Simulation summary

## CuUP2 (No. 139)
GGA-PBE results
net magnetic moment: 1.89 μB per formula unit

## Mn2NbH7 (No. 9)
r²SCAN results
net magnetic moment: 0.00 μB per formula unit

## CsMg2RhTa3O12H (No. 2)
r²SCAN results
net magnetic moment: 0.00 μB per formula unit

## Cr3Rh5 (Amm2)
GGA-PBEsol results
remark: doubtful
net magnetic moment: 0.06 μB per formula unit

## Ga3SiCN3 (No. 6)
r2SCAN+rVV10 results
net magnetic moment: 0.00 μB per formula unit

## NiCoHf2Si2 (No. 160)
LDA results
net magnetic moment: 0.00 μB per formula unit

## Mn2SrSb2O8 (No. 148)
PBE+U results
net magnetic moment: 0.00 μB per formula unit

## 6H-NiTlF3
r2SCAN+U results
net magnetic moment: 0.67 μB per formula unit